First-principles data

At the r2SCAN with HSE06 band edges level, Ni on Ga's site in RbGaCr2O8 [C2/m] shows a zero phonon line (electron capture at charge 0) of 2.01 eV, a relaxation energy (electron capture at charge 0) of 0.79 eV, a mean phonon energy (electron capture at charge 0) of 81 meV, a lower bound on the Huang Rhys factor (electron capture at charge 0) of 9.7, a classical barrier to nonradiative capture (electron capture at charge 0) of 0.48 eV and an emission peak if radiative (electron capture at charge 0) of 1.22 eV. According to PBEsol, Cd5S2SeTe2 [I4mm] has an energy of formation of -0.4 eV per atom. According to r2SCAN, TaPd2Pt8 [C2/m] has an interband ε2 (3 eV) of 16 and an interband ε2 (5 eV) of 6.3. According to r2SCAN, Y2IrCu3Ge4 [P-4m2] has a unscreened plasma energy of free electrons of 4.57 eV, a least unscreened plasma energy over polarisations of 4.05 eV, a lowest plasmon of 16.13 eV, a plasmonic quality −ε1/ε2 at 633 nm of 0.24, a sunlight absorbed by an opaque piece of 39 % and a daylight through a 10 nm film of 28 %. At the HSE06 + spin-orbit coupling level, conduction-band electrons in BaPb [Cmcm] shows a highest power factor over relaxation time (300 K) of 0.57 ×10¹⁰ W/(m K² s), a highest power factor over relaxation time (600 K) of 4.3 ×10¹⁰ W/(m K² s) and a highest power factor over relaxation time (900 K) of 9.5 ×10¹⁰ W/(m K² s). According to r2SCAN+rVV10, BaIn2Te2S2 [Cccm] (at 300 K) has a lattice thermal conductivity (a) of 2.1 W/(m K), a lattice thermal conductivity (b) of 1.1 W/(m K) and a lattice thermal conductivity (c) of 0.99 W/(m K). At the r2SCAN level, K3CdNp2O9 [P-3m1] shows a sizes of spin moments (with spin-orbit coupling, Np) of 0.47 μB. At the HSE06 level, LiNp2F8 [C2/m] shows a calculated least direct gap of 0.39 eV. At the r2SCAN+rVV10 level, BaAcAgS3 [Cmcm] shows a nearest neighbours (Ag–S) of 2.54 Å, a nearest neighbours (Ac–S) of 2.98 Å and a nearest neighbours (Ba–S) of 3.15 Å. At the r2SCAN+rVV10 level, Ti2Co2SnTe [P-4m2] shows a volume of 17 Å³ per atom. At the HSE06 level, strontium hydroxide bromide [C2/m] shows an electronic permittivity of 2.75, a refractive index of 1.66, a birefringence of 0.017, a reflectance below the gap of 0.061 and an electronic polarisability of 7.31 Å³ per formula unit. According to HSE06, CeTaO4Br [C2/m] has a calculated band gap of 1.7 eV. According to r2SCAN, SrLaNi2 [Amm2] has an interband ε2 (3 eV) of 12 and an interband ε2 (5 eV) of 4.3. At the HSE06 level, MnFeOTe [P21/m] shows a calculated band gap of 0.0 eV. According to mBEEF, Tl2Al2Se3S [Pm] has an onset of strong absorption (10 per μm) of 3.297 eV, a reflectance at 589 nm of 19.43 %, a refractive index at 589 nm of 2.576, an extinction coefficient at 589 nm of 0.000 and an extinction coefficient at 193 nm of 1.726. At the r2SCAN level, Nb3CAs [Cmcm] shows a volume of 15 Å³ per atom. Experiment gives SrMgF4 (Cmcm) a density of 3.9 g/cm³ (X-ray density, X-ray powder diffraction). According to r2SCAN, strontium magnesium fluoride [P2_1] has an energy above hull of 16 meV/atom, a cohesive energy of 5.19 eV/atom and a density of 3.94 g/cm³. At the r2SCAN level, YNiBi [P63mc] shows a states at the Fermi level per eV per atom of its element (Y 4d) of 0.12, a states at the Fermi level per eV per atom of its element (Ni 3d) of 0.072, a states at the Fermi level per eV per atom of its element (Bi 6s) of 0.004 and a states at the Fermi level per eV per atom of its element (Bi 6p) of 0.040. Experiment gives La2S3 (phase not stated) a thermal conductivity of 2.3 W/(m K) (293 K). According to r2SCAN+rVV10, alpha-lanthanum(III) sulfide (at 300 K) has a lattice thermal conductivity of 2.9 W/(m K), an isotopically pure lattice thermal conductivity of 2.9 W/(m K), a lattice thermal conductivity in 100 nm grains of 2.1 W/(m K), a lattice thermal diffusivity of 1.8 mm²/s, an isochoric heat capacity of 1.56 MJ/(m³ K) and a heat capacity weighted anharmonic linewidth percent of frequency of 1.8. At the r2SCAN level, BaRhNbO6 [C2] shows a field gradient Vzz (Rh) of 10.3 ×10²¹ V/m², a field gradient's asymmetry (Rh) of 0.15, a field gradient Vzz (Nb) of 8.07 ×10²¹ V/m², a field gradient's asymmetry (Nb) of 0.40, a quadrupole coupling size (Nb) of 62.4 MHz and a highest NQR line (Nb) of 10.3 MHz. According to r2SCAN+rVV10, GaO [P42/m] has a net moment of 0.0 μB per atom. According to PBEsol+DMFT at 600 K with J = 0 eV, paramagnetic, Ti4GeN3 [P6_3/mmc] (j: 0.0, double counting: following, bands: pbesol, kelvin: 600) has a paramagnet's gap by DMFT of 0.0 eV, a mass enhancement by DMFT of 1.16, an electronic heat capacity coefficient γ by DMFT, per formula unit of 10.9 mJ/(mol K²), a paramagnet's largest lasting local moment along one axis by DMFT of 0.07 μB and a largest instantaneous local moment along one axis by DMFT of 1.443 μB. At the r2SCAN+rVV10 level, La4PCl5 [C2/m] shows an interband ε2 (0.5 eV) of 14, an interband ε2 (0.75 eV) of 5.3, an interband ε2 (1 eV) of 6.2, an interband ε2 (1.25 eV) of 15, an interband ε2 (1.5 eV) of 9.8 and an interband ε2 (2 eV) of 4.3. According to r2SCAN+rVV10, F-43m CdS(110) on P-4m2 AlInP2(100) [zincblende (110)], fit 3 (remark: this method missed its lab check) has a valence offset (film less substrate) of -0.81 eV and a conduction offset (film less substrate) of -1.10 eV. According to r2SCAN, Rb3AuF7 [P4/mbm] has an electrons per atom (filled shells, Rb 4p) of 6.0, a band centre from the valence band top (filled shells, Rb 4p) of -8.45 eV, an electrons per atom (filled shells, Au 5d) of 8.3, a band centre from the valence band top (filled shells, Au 5d) of -5.20 eV, an electrons per atom (filled shells, F 2p) of 5.6 and a band centre from the valence band top (filled shells, F 2p) of -3.18 eV. At the r2SCAN level, Nb3Sb2Te5 [I-43m] (at 300 K) shows a frequency below which heat is carried (50%) of 49 cm-1 and a frequency below which heat is carried (90%) of 97 cm-1. According to r2SCAN, CaY2Cu3 [P4/mmm] has a bulk modulus of 60 GPa. According to r2SCAN with HSE06 band edges, PdSi/Si(110), with interfacial Al (remark: this method failed its lab check) has an electron barrier of 0.64 eV and a hole barrier of 0.48 eV. At the HSE06 level, SrAgO2 [Cmmm] shows a calculated band gap of 0.0 eV. According to r2SCAN+rVV10, Ba6Nb5S17 [P1] has a distance to the next valence band of its spin of 0.66 eV. At the r2SCAN level, Ba2AuCuBi2 [P-6m2] (at 6 GPa) (remark: doubtful) shows a lattice constant c of 8.830 Å. At the r2SCAN level, SrMgAu2Al [I-4m2] shows a states at the Fermi level of 0.52 per eV per atom.